First-principles data

compound	method	remark	valence band step from the substrate to the film [eV]	conduction band step from the substrate to the film [eV]
I-42d MgGeAs2(100) on F-43m BeSe(100)	r2SCAN+rVV10 with HSE06 band edges	-	0.48	-1.34
HgCdTe2(100) [zincblende (110)]/aluminum fluoride (01-12) heterojunction	r2SCAN+rVV10 with HSE06 band edges	-	7.15	-3.17
silicon(111)/AgScSe2(10-10) heterojunction	r2SCAN+rVV10 with HSE06 band edges	-	0.49	0.26
I-42d AgGaTe2(110) on F-43m InAs(110)	HSE06	not checked against measurements	0.09	0.87